r²SCANh run on hexagonal magnesium zirconium oxide (Mg2Zr3O8) (#186) finished: energy of formation = -3.4 eV per atom